Simulation summary

- cubic Xe(110) on top of cubic GaSb(110): r²SCAN+rVV10 with HSE06 band edges VBO (Xe relative to GaSb) -3.76 eV, CBO (Xe relative to GaSb) 2.60 eV
- Lu2InGaN4 (#38): PBEsol frequency of the lowest Γ-point optical mode (negative values denote imaginary frequencies) 68.40 1/cm, relative permittivity ε_r (electronic contribution, averaged over directions) 6.975, direction-averaged n(0) 2.641
- BaSeS2 (P-421m), (101) surface: r²SCAN+rVV10 surface IP 4.7 eV
- Nb2CoB2 (#127): r²SCAN mass per unit volume 7.81 g cm⁻³, ΔE vs. competing phases 18 meV per atom, cohesive energy 6.66 eV/atom, density of states at the Fermi energy 0.31 per eV per atom
- Mg2FeNb2O8 (#15): r²SCAN+U mass per unit volume 4.76 g cm⁻³, ΔE vs. competing phases 10 meV per atom
- C21H14BrFO2S (#2): r²SCAN+rVV10 distance to the convex hull 246 meV per atom, cohesive energy 5.24 eV/atom, mass per unit volume 1.72 g cm⁻³
- polar orthorhombic ZrO2, Au incorporated on the Zr sublattice: r²SCAN with HSE06 band edges ZPL (h⁺ capture at q = -2) 2.98 eV, lattice relaxation energy for hole capture by the -2 charge state 1.00 eV, average phonon energy for hole capture in charge state -2 60 meV, HR factor S, lower limit (h⁺ capture, charge state -2) 16.6, classical barrier height E_b for nonradiative h⁺ capture at q = -2 0.98 eV, emission peak energy for radiative hole capture in charge state -2 1.98 eV
- BaCuO2 (#63), T/K = 600: r²SCAN size of cubic forces relative to harmonic forces in per cent for classical thermal motion 28, four-phonon share of heat-carrying phonon scattering in per cent 11, percentage contribution of tunneling to thermal conductivity 10
- Zn3GaAlSe6 (#146), Ni incorporated on the Zn sublattice: r²SCAN with HSE06 band edges (+/0) level relative to the valence band maximum 0.27 eV, (+/0) level's depth below the conduction band minimum 2.31 eV, (0/-) level relative to the valence band maximum 1.83 eV, (0/-) level's depth below the conduction band minimum 0.75 eV
- Y2MnIr4Ge3 (#115): r²SCAN N(E_F) 0.48 per eV per atom
- film of hexagonal C(0001) on rhombohedral MgPdF6(21-3-2), coincidence cell 2: r²SCAN+rVV10 shortest interatomic distance across the interface 2.66 Å, interface dipole potential -3.45 eV
- Y2TeO6 (#19): r²SCAN refractive index n_a (E ∥ a) 1.936, refractive index for polarisation parallel to the b-axis 1.923, refractive index for light polarized along the c axis 1.936
- Bi3SbTe6 (#166): r²SCAN+rVV10 exfoliation energy normalised by in-plane area 19.3 meV/Å^2, energy cost per atom of exfoliating a layer 64 meV per atom, ionisation energy I of the free-standing layer 5.46 eV
- RuIr3Cu2B3 (#38): r²SCAN Ru magnetic moment 0.09 μB
- Pb2BiAuTe2S3 (Pmmn): r²SCAN+rVV10 average Pb Bader charge 1.06 e, average Bi Bader charge 1.32 e, average Au Bader charge -0.30 e, average Te Bader charge -0.10 e, average S Bader charge -0.98 e
- CePt2GeSi (P4/nmm): r²SCAN DOS(E_F) (with SOC) 0.62 per eV per atom